First-principles data

Cd1 Cu2 Ge1 S2 Se2 (space group C2, #5) | r²SCAN with spin–orbit coupling (remark: The undoped crystal's own electrons and holes change the coefficient by 10 μV/K or more up to 10¹⁸ per cm³ at 600 K and up to 10¹⁹ at 900 K, and the second set's often at heavier doping and lower temperature too. Those values, of which some even have their sign reversed, hang on the gap, and on giving electrons and holes the same relaxation time. r2SCAN usually makes a gap too narrow. HSE06 gives these bands a gap of 1.18 eV) | Seebeck coefficient α without doping (third most conductive axis, T = 300 K) -599 μV/K | Seebeck coefficient α without doping (third most conductive axis, T = 600 K) -261 μV/K | Seebeck coefficient α without doping (third most conductive axis, T = 900 K) -162 μV/K